Computed values

| Crystal | Symmetry | System | Functional | Result |
|---|---|---|---|---|
| trigonal Mg7B | P-3m1, no. 164 | - | r2SCAN | atomic volume 19.9 Å^3/atom |
| CsNb(PO4)2 | C2/m | - | r2SCAN | electronic contribution to the dielectric constant 2.98; lattice contribution to the static dielectric constant 6.91; refr. index 1.73; Δn 0.130; below-gap reflectance 0.071; α_el 19.3 Å³ per formula unit |
| KNbO3/Ba0.5Pb0.5Hf0.75Ti0.25O3 heterojunction (substrate: KNbO3(001)) | - | - | a dielectric-dependent hybrid + spin-orbit coupling | valence-band edge of the first layer above that of the second layer -0.643 eV; computed energy gap of the first layer 2.889 eV; computed energy gap of the second layer 3.674 eV |
| tetragonal GaRh5Mg2P2 | P4/mbm, no. 127 | - | r2SCAN | reflectivity (450 nm) 48 %; reflectivity (550 nm) 51 %; reflectivity (633 nm) 52 %; reflectivity (650 nm) 52 % |
| trigonal PtSn3S6Se2 | P3m1, no. 156 | uniaxial [11-20] strain of +2.4% | rVV10 | lowest ω_opt(Γ) (< 0 if imaginary) 15.92 1/cm |
| monoclinic FeB4O7 | P2_1/m, no. 11 | - | r2SCAN+U | computed VBM–CBM gap 3.19 eV |
| Cu on top of Si (110) | - | - | r2SCAN | interface energy per unit area 0.86 J/m² |
| perovskite ScHoO3 | - | for T = 300 K | r2SCAN | third-order force as a percentage of the second-order force for classical thermal displacements 14; four-phonon percentage of the total scattering rate of heat-carrying phonons 19; percentage contribution of tunneling to thermal conductivity 18 |